DFT results

Calculations on the Cu₂GaS₃(31-1) surface (#9) with r2SCAN yield an adsorption energy of whole H2O in r2SCAN of -0.94 eV.